First-principles data

cubic spinel germanium(IV) nitride, V_Ge defect, Wyckoff position 16d at (0.5, 0.5, 0.5)
functional: r²SCAN with HSE06 band edges
unpaired electrons (charge +4): 0.00
unpaired electrons (charge +3): 1
unpaired electrons (charge +2): 0.00
unpaired electrons (charge +1): 1
unpaired electrons (charge 0): 0.00
unpaired electrons (charge -1): 3

Tm2Ti2O7 (Fd-3m), Ti vacancy
functional: r²SCAN with HSE06 band edges
unpaired electrons (charge +4): 0.00
unpaired electrons (charge +3): 1
unpaired electrons (charge +2): 0.00
unpaired electrons (charge +1): 1
unpaired electrons (charge 0): 0.00
unpaired electrons (charge -4): 0.00

monoclinic strontium metaniobate, F_O defect, 4e (0.25, 0.14, 0.37)
functional: r²SCAN with HSE06 band edges
remark: further charges may be stable
unpaired electrons (charge +1): 0.00
unpaired electrons (charge 0): 1

Cu2MgSiSeS3 (#8), N_S defect, at (0.89, 0, 0.73), Wyckoff 2a
functional: r²SCAN with HSE06 band edges
remark: further charges may be stable
unpaired electrons (charge 0): 1
unpaired electrons (charge -1): 0.00

Tl3BSe3 (P21/m), interstitial B
functional: r²SCAN+rVV10 with HSE06 band edges
remark: further charges may be stable
unpaired electrons (charge +1): 0.00
unpaired electrons (charge 0): 1
unpaired electrons (charge -1): 0.00

Ca2HfZrO6 (#14), Nb_Zr defect
functional: r²SCAN with HSE06 band edges
remark: further charges may be stable
unpaired electrons (charge +1): 0.00
unpaired electrons (charge 0): 1
unpaired electrons (charge -1): 2
unpaired electrons (charge -2): 3

Y3ScO6 (R-3), interstitial O
functional: r²SCAN with HSE06 band edges
unpaired electrons (charge +1): 1
unpaired electrons (charge 0): 0.00
unpaired electrons (charge -2): 0.00

LiCaYBr6 (#163), La_Ca defect
functional: r²SCAN+rVV10 with HSE06 band edges
remark: further charges may be stable
unpaired electrons (charge +1): 0.00
unpaired electrons (charge 0): 1

monoclinic wolframite scandium orthoniobate, W_Nb defect
functional: r²SCAN with HSE06 band edges
unpaired electrons (charge +1): 0.00
unpaired electrons (charge 0): 1
unpaired electrons (charge -1): 0.00
unpaired electrons (charge -2): 1
unpaired electrons (charge -3): 0.00

C11H10Cu2I2N2S (P-1), Cu vacancy, site 2i at 0.43 0.41 0.08
functional: r²SCAN+rVV10 with HSE06 band edges
unpaired electrons (charge 0): 1
unpaired electrons (charge -1): 0.00

MnP4 (manganese tetraphosphide) (#9), H_i defect
functional: r²SCAN with HSE06 band edges
unpaired electrons (charge +1): 0.00
unpaired electrons (charge 0): 1

pseudowollastonite-type barium metagermanate, C_O defect, at (0.11, 0.31, 0.75), Wyckoff 8f
functional: r²SCAN with HSE06 band edges
unpaired electrons (charge +4): 0.00
unpaired electrons (charge +3): 1
unpaired electrons (charge +2): 0.00
unpaired electrons (charge +1): 1
unpaired electrons (charge 0): 0.00
unpaired electrons (charge -1): 1

CaB4S7 (Pmn21), Cl on S's site, site 4b at 0.12 0.33 0.47
functional: r²SCAN with HSE06 band edges
unpaired electrons (charge +1): 0.00
unpaired electrons (charge 0): 1
unpaired electrons (charge -1): 0.00

LaTmO3 (#62), O_i defect
functional: r²SCAN with HSE06 band edges
unpaired electrons (charge +2): 0.00
unpaired electrons (charge +1): 1
unpaired electrons (charge 0): 0.00
unpaired electrons (charge -2): 0.00

CaHfS3 (calcium hafnium sulfide) (#62), Hf_i defect
functional: r²SCAN with HSE06 band edges
remark: further charges may be stable
unpaired electrons (charge +4): 0.00
unpaired electrons (charge +3): 1
unpaired electrons (charge +1): 1
unpaired electrons (charge 0): 0.00

ZnBe2S3 (#43), Be_i defect
functional: r²SCAN with HSE06 band edges
unpaired electrons (charge +2): 0.00
unpaired electrons (charge +1): 1
unpaired electrons (charge 0): 0.00
unpaired electrons (charge -1): 1
unpaired electrons (charge -2): 0.00